{"formula": "Ba2CaSn2N2", "sg": "P21/m", "xc": "r²SCAN", "plasma energy in r2SCAN [eV]": 2.13, "resistivity at 300 K of a square wire 8 nm wide in r2SCAN [μΩ cm]": 25.8, "phonon-limited resistivity at 77 K by Ziman's formula in r2SCAN [μΩ cm]": 10.10, "Drude lifetime of the electrons at 300 K in r2SCAN [fs]": 19.3, "rise of the phonon-limited resistivity with temperature at 300 K in r2SCAN [% per K]": 0.371, "ratio of the highest to the lowest resistivity by direction": 46.01}
{"formula": "trigonal LiCaNi2Ge2", "sg": "P-3m1, no. 164", "xc": "r²SCAN", "plasma energy in r2SCAN [eV]": 4.63, "resistivity at 300 K of a square wire 8 nm wide in r2SCAN [μΩ cm]": 20.0, "phonon-limited resistivity at 77 K by Ziman's formula in r2SCAN [μΩ cm]": 2.48, "Drude lifetime of the electrons at 300 K in r2SCAN [fs]": 14.6, "rise of the phonon-limited resistivity with temperature at 300 K in r2SCAN [% per K]": 0.365, "ratio of the highest to the lowest resistivity by direction": 9.67}
{"formula": "ThRu", "sg": "Cmcm", "xc": "the bands' velocities (r²SCAN, with PBEsol's spin-orbit correction)", "plasma energy in r2SCAN [eV]": 3.63}